Au₂SnS₂ (P2₁/c), temperature: 300
functional: Boltzmann equation in PET-MAD, on a structure that the potential relaxed and DFT didn't
mean phonon thermal conductivity κ_ph at 300 K from the Peierls-Boltzmann equation with a learned interatomic potential: 0.28 W/(m K)
highest principal lattice thermal conductivity at 300 K from the Peierls–Boltzmann equation with a machine-learned force field: 0.32 W/(m K)
MLIP-BTE phonon thermal conductivity at 300 K, minimised over all directions: 0.24 W/(m K)
max-to-min anisotropy ratio of the phonon thermal conductivity at 300 K from BTE calculations with a machine-learned force field: 1.33
orientation-averaged phonon thermal conductivity at 300 K excluding phonon-isotope scattering (BTE with MLIP force constants): 0.28 W/(m K)
average fractional linewidth Γ/ω at T = 300 K from the phonon BTE with an ML potential: 6.80 %

Ra2YBiO6 (Fm-3m)
functional: r2SCAN meta-GGA
average Bader volume per Ra atom: 26.3 Å^3
average Bader volume per Y atom: 11.9 Å^3
average Bader volume per Bi atom: 12.1 Å^3
average Bader volume per O atom: 14.5 Å^3

AgAlSnTe₄ (I4̄)
functional: the RPA on the volume (on r2SCAN's orbitals)
RPA equilibrium volume: 32.86 A^3/atom

La21Mn8Si7C12 (Fm-3m)
functional: r2SCAN with spin–orbit coupling
spin magnetization: 0.13 T

Fe₄CoNi₅ (P4/m)
functional: r2SCAN meta-GGA
net magnetization: 1.7 μ_B/atom

Pt₅Cd₂AlSi₇ (R3m)
functional: r2SCAN meta-GGA
ΔH_f: -0.5 eV/atom

Cu2HgSnTe2S2 (C2), electrons
functional: r2SCAN with spin–orbit coupling
remark: The undoped crystal's own electrons and holes change the coefficient by 10 μV/K or more up to 10¹⁸ per cm³ at 300 K, up to 10¹⁹ at 600 K and up to 10²⁰ at 900 K, and the second set's often at heavier doping and lower temperature too. Those values hang on the gap, and on giving electrons and holes the same relaxation time. r2SCAN usually makes a gap too narrow. HSE06 gives these bands a gap of 0.51 eV
(PF/τ)_max (300 K): 3.6 ×10¹⁰ W/(m K² s)
(PF/τ)_max (600 K): 12 ×10¹⁰ W/(m K² s)
(PF/τ)_max (900 K): 22 ×10¹⁰ W/(m K² s)

ScHfGa₂ (Amm2)
functional: r2SCAN meta-GGA
3d-projected electron count per Sc site in the occupied bands: 1.8
normalized first moment of the occupied Sc 3d projected density of states about E_F: -1.42 eV
5d-projected electron count per Hf site in the occupied bands: 3.0
normalized first moment of the occupied Hf 5d projected density of states about E_F: -1.71 eV
4s-projected electron count per Ga site in the occupied bands: 1.1
normalized first moment of the occupied Ga 4s projected density of states about E_F: -6.59 eV

ZnMnF6 (R-3), at 600 K
functional: r2SCAN+U
κ_L ∥ a (within one 100 nm grain): 2.2 W/(m K)
phonon thermal conductivity in the b direction inside one 100 nm grain: 2.2 W/(m K)
κ_L along c in a single 100 nm grain: 2.8 W/(m K)

Ba2MgZn3In4 (P-4m2)
functional: r2SCAN meta-GGA
orbital-resolved DOS at E_F for Ba 5d (eV⁻¹ per Ba atom): 0.56
orbital-resolved DOS at E_F for Zn 3d (eV⁻¹ per Zn atom): 0.010
orbital-resolved DOS at E_F for In 5s (eV⁻¹ per In atom): 0.045
orbital-resolved DOS at E_F for In 5p (eV⁻¹ per In atom): 0.58

ScV2O6 (Cm)
functional: PBEsol+DMFT at 600 K
smaller of the magnetic-ion shares of the valence and conduction band edge states in DMFT, taken as 0 when no gap exists or a wide band sets it: 21 %

K₃Na₂SnP₃ (Cmce), tin-119 Mössbauer spectra
functional: r2SCAN+rVV10
δ_IS (Sn, rel. to CaSnO₃ or SnO₂): 1.58 mm/s
Sn Mössbauer ΔE_Q: 0.66 mm/s
tin electric field gradient (V_zz): -7.30 ×10²¹ V/m²
EFG asymmetry parameter η at the Sn site: 0.77